Simulation summary

monoclinic strontium scandium tungsten oxide (Sr2ScWO6) (space group P21/c) | r²SCAN+U | electron band mass: 0.89 m_e
trigonal nickel platinum oxide (NiPtO4) (space group P-3m1) | rVV10 (remark: doubtful: the gap is so narrow that the bands may be inverted) | electron band mass: 1.23 m_e
hexagonal strontium palladium telluride (SrPdTe) (space group P63/mmc) | r²SCAN+rVV10 | electron band mass: 0.06 m_e
monoclinic HgAg2SiTeS3 (space group Cm) | r²SCAN+rVV10 | electron band mass: 0.21 m_e
orthorhombic Cs5GeP3 (space group Pnma) | r²SCAN+rVV10 | electron band mass: 1.70 m_e
triclinic In2SiSe3 (space group P-1) | r²SCAN+rVV10 | electron band mass: 0.56 m_e
trigonal AlGa3TeSe3 (space group P3m1), P = 3 GPa | r²SCAN+D3(BJ) | electron band mass: 0.40 m_e
triclinic NaFe2HP2O8 (space group P-1) | r²SCAN+U | electron band mass: 1.50 m_e
triclinic copper manganese oxide (CuMnO2) (space group P-1), -1% equibiaxial strain in (001) | r²SCAN | electron band mass: 0.99 m_e
monoclinic calcium scandium tungsten oxide (Ca2ScWO6) (space group C2/m) | r²SCAN+U | electron band mass: 1.00 m_e
monoclinic potassium lithium barium chloride (KLiBaCl4) (space group P21/m) | r²SCAN+rVV10 | electron band mass: 0.55 m_e
Rb2PdH6 (space group Fm-3m), -1% biaxial strain in the (001) plane | HSE (remark: doubtful) | electron band mass: 0.68 m_e
triclinic C8H7O9Tb (space group P-1) | r²SCAN+rVV10 | electron band mass: 3.80 m_e
monoclinic Bi2Ba2O2Te2S (space group C2/m) | LDA (remark: doubtful) | electron band mass: 0.25 m_e
triclinic C3H6N8 (space group P-1), -1% equibiaxial strain in (001) | rVV10 (remark: doubtful) | electron band mass: 4.17 m_e
rhombohedral rubidium sodium tin bromide (RbNaSn2Br6) (space group R3) | r²SCAN+rVV10 | electron band mass: 0.70 m_e
wurtzite GeSi (space group P63mc) | r²SCAN | electron band mass: 0.27 m_e
monoclinic lithium thallium zinc telluride (LiTlZnTe2) (space group C2/m) | r²SCAN+rVV10 | electron band mass: 0.42 m_e
CsCuIF (space group P3m1) | r²SCAN+rVV10 | electron band mass: 0.27 m_e
monoclinic barium copper tantalum selenide (BaCuTaSe4) (space group P21/m) | r²SCAN+rVV10 | electron band mass: 1.30 m_e
CaLa2HfO6 (space group P-6m2) | mBEEF | electron band mass: 0.81 m_e
cubic francium lutetium silver fluoride (Fr2LuAgF6) (space group Fm-3m) | r²SCAN | electron band mass: 0.46 m_e
rhombohedral BiSb3S2Te4 (space group R3m) | HSE06+D3(BJ) | electron band mass: 0.14 m_e
orthorhombic zinc indium aluminum oxide (ZnInAlO4) (space group Cmcm) | r²SCAN | electron band mass: 0.29 m_e